Calculated properties

- cubic LiReO4 [Fd-3m]: DFT (r2SCAN) total magnetic moment per formula unit 0.00 Bohr magnetons
- hexagonal Sc8Ru [P-62m]: DFT (PBEsol) total magnetic moment 0.00 μB/formula unit
- SrThO3 [Pm-3m]: r2SCAN+rVV10 magnetic moment 0.00 μB/formula unit
- tetragonal MnFeAs: DFT (r2SCAN) magnetic moment 2.8 μB/formula unit
- tetragonal MnCoPd [I4mm]: DFT (PBE) (remark: another spin order may be lower) total spin moment 5.26 μB per formula unit
- tetragonal MoSbO4 [P-421m]: r2SCAN+U net moment per formula unit 0.00 μB
- orthorhombic PtSiO4 [Cmcm]: DFT (PBE) total spin moment 0.00 μB/formula unit
- rhombohedral Li4ZnP2 [R3m]: hybrid DFT (HSE06) total spin moment 0.00 μB per formula unit